First-principles data

r2SCAN meta-GGA run on SrRh3C in Pm-3m finished: free-carrier plasma frequency = 4.02 eV, Fermi velocity v_F (rms) = 3.79 ×10⁵ m/s, bulk resistivity × electron mean free path = 13.9 ×10⁻¹⁶ Ω m², charge-current spin polarization P_j = -24 %